First-principles data

[r²SCAN] LaLuAl₂O₆ (Pmc2₁): net magnetic moment per formula unit = 0.00 μB
[HSE] Cd2Zn4(NH2)3F9 (Cmc21): net moment = 0.00 μB per formula unit
[r2SCAN+U] NaCu₃F₇ (C2/c): net moment = 0.00 μB/formula unit
[r²SCAN] K₃Mn₂FeO₆ (P1̄): magnetic moment = 0.00 μB/formula unit
[r²SCAN] Ba₂CaWO₆ (I4/m): net moment = 0.00 μB/formula unit
[r²SCAN] ScTe (Fm3̄m): magnetic moment per formula unit = 0.00 μB
[r2SCAN+SOC] LaPrAg₂O₅ (Cm) (remark: another spin order may be lower): net magnetic moment = 1.30 μB/formula unit
[r2SCAN+U] RbKCoO₃ (P2₁/m): net magnetic moment per formula unit = 0.00 μB